Computed values

r2SCAN predicts that CaLaAgSi3 (Fmmm) has a ħω_max of 55 meV.
r2SCAN gives Sc6SiSe5 (No. 12) a ħω_max of 48 meV.
PBEsol with spin–orbit coupling gives half-Heusler MgCuSb (F-43m) a ħω_max of 33 meV.
r2SCAN predicts that HfTe4 (P4/mcc) has a ħω_max of 21 meV.
r2SCAN predicts that Pd2PtAg (No. 65) has a ħω_max of 28 meV.
PBEsol with spin–orbit coupling predicts that La2IrPt3Al4 (No. 115) has a ħω_max of 46 meV.